Computed values

crystal & symmetry & method & n-type DOS effective mass [m₀] & effective DOS Nc (T = 300 K) [cm^-3] & energy offset of the next same-spin conduction band [eV] & hole effective mass [m₀] & density of states effective mass of holes [m₀] & effective density of states for holes at T = 300 K [cm^-3] \\
\hline
silver zinc manganese oxide Ag2ZnMnO4 & P2/m & r2SCAN+U & 3.8 & 1.8e+20 & 0.79 & 1.2 & 2.6 & 1e+20 \\